Ta4Ni2N [Fd-3m] by r2SCAN → volume 13.7 Å^3/atom
TiAuIn2 [P4/mmm, tetragonal], uniaxial strain ∥ [001]: -1.2% by PBEsol → volume 18.6 Å^3/atom
ordered Ta0.5Nb0.5CoSi2 [P-4m2, tetragonal] by r2SCAN → volume 13.2 Å^3/atom
ScTiRuCo [P4mm, tetragonal] by PBEsol → volume 14.3 Å^3/atom
Cs2SrCrI6 [C2/m, monoclinic] by r2SCAN+U+rVV10 → volume 44.3 Å^3/atom
In8Ge3 [C2/m], +2.4% biaxial strain in the (001) plane by PBEsol → volume 23.7 Å^3/atom
Zr3PdSi3 [C2/m, monoclinic], (001) in-plane biaxial strain of +4.5% by r2SCAN → volume 18.3 Å^3/atom
La2PdCu3 [Pmma] by r2SCAN → volume 21.1 Å^3/atom